First-principles data

r2SCAN+rVV10 with HSE06 band edges gives P on Si's site in Cu2CdSiTe2Se2 (Fmm2) (in the growth that favours it most) a defect formation enthalpy with the Fermi energy at midgap of 1.58 eV. r2SCAN with HSE06 band edges predicts that Se vacancy in Cu2CdSnSe2S2 (Fmm2) (in the growth that favours it most) (remark: further charges may be stable) has a defect formation enthalpy with the Fermi energy at midgap of 0.90 eV. r2SCAN with HSE06 band edges predicts that interstitial Hf in Hf2ON2 (P1) (in the growth that favours it most) (remark: further charges may be stable) has a defect formation enthalpy with the Fermi energy at midgap of 4.31 eV. r2SCAN+rVV10 with HSE06 band edges predicts that Hᵢ in rhombohedral ordered Mg₀.₅Cd₀.₅Te (R3m, rhombohedral) (in the growth that favours it most) has a defect formation enthalpy with the Fermi energy at midgap of 2.03 eV. r2SCAN with HSE06 band edges gives Li_Ca in tetragonal ordered CaGe₀.₅Si₀.₅N₂ (I4̄, tetragonal) (site 2a at 0 0 0, in equilibrium with the phases into which the crystal would decompose) (remark: further charges may be stable) a defect formation enthalpy with the Fermi energy at midgap of 0.06 eV. r2SCAN with HSE06 band edges gives Vac_Se in orthorhombic GaAgSeS (I2₁2₁2₁, orthorhombic) (in the growth that favours it most) a defect formation enthalpy with the Fermi energy at midgap of 1.69 eV. r2SCAN+rVV10 with HSE06 band edges predicts that O_Bi in cubic Bi₄Au₃La₃ (I4̄3d, cubic) (in the growth that favours it most) has a defect formation enthalpy with the Fermi energy at midgap of 3.53 eV. r2SCAN+rVV10 with HSE06 band edges predicts that S on O's site in C20H14O2 (P-1) (in equilibrium with the phases into which the crystal would decompose) has a defect formation enthalpy with the Fermi energy at midgap of 0.03 eV. r2SCAN with HSE06 band edges predicts that Vac_S in arsenopyrite (FeAsS) (in the growth that favours it most) has a defect formation enthalpy with the Fermi energy at midgap of 3.07 eV. r2SCAN with HSE06 band edges predicts that Oᵢ in monoclinic W₂InCuO₈ (C2/c, monoclinic) (in the growth that favours it most) (remark: further charges may be stable) has a defect formation enthalpy with the Fermi energy at midgap of 2.33 eV. r2SCAN with HSE06 band edges predicts that Hᵢ in cubic RhBiS (P2₁3, cubic) (in the growth that favours it most) has a defect formation enthalpy with the Fermi energy at midgap of 1.36 eV. r2SCAN with HSE06 band edges gives Vac_O in orthorhombic Mo₂O₁₁P₂ (Pnma, orthorhombic) (site 4c at 0.05 0.25 0.08, in the growth that favours it most) (remark: further charges may be stable) a defect formation enthalpy with the Fermi energy at midgap of 0.45 eV. r2SCAN+rVV10 with HSE06 band edges gives Se_S in monoclinic Cd₃Se₂S (Cc, monoclinic) (in the growth that favours it most) a defect formation enthalpy with the Fermi energy at midgap of -0.02 eV. r2SCAN with HSE06 band edges gives Oᵢ in monoclinic Co₃YO₆ (C2/m, monoclinic) (in equilibrium with the phases into which the crystal would decompose) (remark: further charges may be stable) a defect formation enthalpy with the Fermi energy at midgap of 2.40 eV. r2SCAN with HSE06 band edges predicts that Ni on Sn's site in Zn2SnO4 (Cmmm) (in the growth that favours it most) (remark: further charges may be stable) has a defect formation enthalpy with the Fermi energy at midgap of 1.91 eV. r2SCAN with HSE06 band edges gives Ba_Rb in orthorhombic Rb₂PtC₄N₄ (Imma, orthorhombic) (site 4e at 0 0.25 0.72, in equilibrium with the phases into which the crystal would decompose) (remark: further charges may be stable) a defect formation enthalpy with the Fermi energy at midgap of -0.42 eV.